Calculated properties

| Formula | Space group | Theory | Result |
|---|---|---|---|
| SeTe₂Zn₃ | Imm2, no. 44 | DFT (LDA) | cell volume V 311.7 Å³; number of atoms in the cell 12; volume per atom 25.97 Å³ |
| LuAl2N3 | Immm | MACE-MPA-0 (machine-learned potential) | unit cell volume (12 atoms) 122.2 Å³ |
| HfLiAu3Hg | Cm | hybrid DFT (HSE06) | volume of the conventional unit cell 219.2 Å³; number of formula units Z 2 |
| Ca5Au3 | I4/mcm | DFT (r2SCAN) | unit cell volume 888.0 Å³; number of formula units Z 4 |
| NiPSe | P2₁3, no. 198 | DFT (r2SCAN) | volume of the unit cell (Z = 4) 185.0 Å³; volume per atom 15.42 Å³ |
| TaTiW₂ | Imm2, no. 44 | HSEsol | unit cell volume (Z = 2) 128.8 Å³; volume per atom 16.10 Å³ |
| As₄Ge₂MgZn | Pc, no. 7 | DFT (r2SCAN) | conventional cell volume 378.2 Å³; number of formula units Z 2 |
| FO₃SeY | P2₁/m, no. 11 | hybrid DFT (HSE06) | conventional cell volume 201.3 Å³; number of formula units Z 2 |